r²SCAN+rVV10 predicts that TlGeAsTe3 (P21/m) has a calculated least direct gap of 0.61 eV and a calculated band gap with spin-orbit coupling of 0.15 eV.

DFT (r2SCAN) gives V2CsOS2 (P4/mmm) a log moment slope with log volume of 0.28 and a hydrostatic bulk modulus of 50.3 GPa.

r²SCAN+rVV10 gives InY6Te5 (C2/m) an interband ε2 (3 eV) of 4.7 and an interband ε2 (5 eV) of 8.1.

r²SCAN+rVV10 gives RbCmS2 (P63/mmc) a field gradient Vzz (Rb) of -6.55 ×10²¹ V/m², a field gradient's asymmetry (Rb) of 0.00, a quadrupole coupling size (Rb) of 21.1 MHz, a highest NQR line (Rb) of 10.6 MHz, a field gradient Vzz (S) of -0.078 ×10²¹ V/m² and a field gradient's asymmetry (S) of 0.35.

HSE12s predicts that NiTi4Hf2Sb (Pm) (+1.6% biaxial strain in the (100) plane, other dimensions held) has a calculated band gap of 0.00 eV.

DFT (r2SCAN) gives In3PtPdSc3 (P-6) a quadrupole coupling size (Pd) of 167 MHz, a highest NQR line (Pd) of 50.0 MHz, a field gradient Vzz (In) of -10.3 ×10²¹ V/m², a field gradient's asymmetry (In) of 0.51, a quadrupole coupling size (In) of 192 MHz and a highest NQR line (In) of 31.3 MHz.

DFT (r2SCAN) gives AlMg4Sc3 (Immm) a resistivity at 300 K (a) of 24 μΩ cm, a resistivity at 300 K (b) of 25 μΩ cm and a resistivity at 300 K (c) of 39 μΩ cm.

DFT (r2SCAN) predicts that Zr-site Nb in Zr2N2Te (P-3m1) (1 in 12) has a density of states within about 0.4 eV of the Fermi level of 0.142 states/eV per atom.

DFT (r2SCAN) gives AgScSe2 (R3m) (+3% uniaxial strain along [0001]) a calculated band gap of 1.10 eV.

r²SCAN shifted to the HSE06 gap gives VBO4 (I-4) a refractive index at long wavelengths of 1.89, an electronic permittivity of 3.57, a refractive index at 589 nm of 1.95, a birefringence at long wavelengths of 0.008, a birefringence at 589 nm of 0.011 and a Abbe number of 20.

r²SCAN with HSE06 band edges gives O on Sb's site in Pa3Rh3Sb4 (I-43d) a unpaired electrons (charge +1) of 0.00, a unpaired electrons (charge -1) of 2 and a unpaired electrons (charge -2) of 3.

DFT (r2SCAN) gives Y3RuAl3Sn2 (P-62m) a plasma frequency of 1.57 eV, a rms Fermi velocity of 2.67 ×10⁵ m/s, a resistivity times mean free path of 60.3 ×10⁻¹⁶ Ω m², a lowest plasma frequency of 1.52 eV, a highest plasma frequency of 1.59 eV and a resistivity times mean free path along best axis of 59.6 ×10⁻¹⁶ Ω m².

DFT (r2SCAN) predicts that Mo2ScY (P4mm) has a permittivity at 633 nm (ε1) of 0.36 and a permittivity at 633 nm (ε2) of 19.

r²SCAN and r²SCAN+rVV10 gives indium telluride chloride (InTeCl) (P21/c) an electronic permittivity of 5.92, an ionic permittivity of 7.21, a refractive index of 2.43, a birefringence of 0.248, a reflectance below the gap of 0.174 and an electronic polarisability of 13.8 Å³ per formula unit.

DFT (r2SCAN) gives HgCuAgGeS4 (I-4) (at 300 K) a lattice thermal conductivity of 0.82 W/(m K), an isotopically pure lattice thermal conductivity of 0.83 W/(m K), a lattice thermal conductivity in 100 nm grains of 0.63 W/(m K), a lattice thermal diffusivity of 0.46 mm²/s, an isochoric heat capacity of 1.78 MJ/(m³ K) and a heat capacity weighted anharmonic linewidth percent of frequency of 4.3.

hybrid DFT (HSE06) predicts that the (110) BiAuCa2 surface (Fm-3m) (10.6 Å film) has a calculated band gap of 0.40 eV.

TM predicts that NiO (R-3m) (+0.75% uniaxial strain along [1-100]) (remark: doubtful) has an electron effective mass of 0.99 electron masses.

DFT (r2SCAN) gives Zn3Ag4 (I4/mmm) a bulk modulus of 104 GPa.

DFT (r2SCAN) predicts that ScMgNi4 (F-43m) has a mean Bader charge (Sc) of 1.52 e, a mean Bader charge (Mg) of 1.56 e and a mean Bader charge (Ni) of -0.77 e.

hybrid DFT (HSE06) gives CrBi3Se6 (P21/m) a calculated least direct gap of 1.07 eV.

DFT (r2SCAN) gives InKMg2S4 (I-42m) (on the lattice of Mg2AgInS4) a lowest optical phonon at the zone centre (negative if imaginary) of 43.48 cm⁻¹, a mean electronic relative permittivity of 3.996, a long-wavelength refractive index (mean over directions) of 1.999 and a birefringence (extraordinary less ordinary index) of 0.086.

PET-OMat-S (machine-learned potential) gives GeC (R-3m) (+3% biaxial strain in the (10-10) plane, other dimensions held) an energy relative to the unstrained cell of 25.45 meV/atom and a mean in-plane stress, positive in tension of 9.993 GPa.

r²SCAN+rVV10 with HSE06 band edges predicts that cubic MgPd (110) on a cubic SiGe (110) substrate (remark: this method failed a lab check: a barrier's change between two metals on one substrate) has an electron barrier of 0.76 eV and a hole barrier of 0.25 eV.

DFT (r2SCAN) gives Ti-site As in TiO2 glass (mean over sites, Fermi level at the valence band's top, against black As and ω-Ti) (remark: the same calculation in HSE06 failed its lab check; a learned potential made the glass) a formation energy (charge +1) of 4.45 eV, a formation energy (charge 0) of 7.23 eV and a formation energy (charge -1) of 8.98 eV.

DFT (r2SCAN) gives Y2VRu3 (P63/mmc) a mean interband ε2 from 800 to 2500 nm of 62.

r²SCAN with spin–orbit coupling gives holes in Au3CsSe2 (P-3m1) a highest power factor over relaxation time (300 K) of 6.4 ×10¹⁰ W/(m K² s), a highest power factor over relaxation time (600 K) of 19 ×10¹⁰ W/(m K² s) and a highest power factor over relaxation time (900 K) of 32 ×10¹⁰ W/(m K² s).

r²SCAN with hybrid band edges gives Ge covered by SixHf1−xO2 (x = 0.6) (remark: a learned potential made the glass; this method failed its lab check) an electron barrier of 3.503 eV and a hole barrier of 3.859 eV.

BLYP gives Al3CuRu4 (R-3m) a density of states within about 0.2 eV of the Fermi level of 1.012 states/eV per atom.

DFT (r2SCAN) predicts that Co2PdGe2 (P4/mbm) has a states at the Fermi level per eV per atom of its element (Co 3d) of 0.79, a states at the Fermi level per eV per atom of its element (Pd 4d) of 0.31, a states at the Fermi level per eV per atom of its element (Ge 4s) of 0.026 and a states at the Fermi level per eV per atom of its element (Ge 4p) of 0.17.

DFT (r2SCAN) gives the (111) surface of Sc2Ni2Sn (P4/mbm) (no spin) a work function of 3.79 eV.

hybrid DFT (HSE06) gives SnCdBr6 (R-3) a lowest optical phonon at the zone centre (negative if imaginary) of 37.95 cm⁻¹.

r²SCAN+rVV10 predicts that AlTe (C2/m) has an elastic constant (C46) of 7.8 GPa.